First-principles data

At the r2SCAN level, CsI$_4$ [P2$_1$/c, No. 14] shows a minimum distance between any two atoms of 2.808 Å.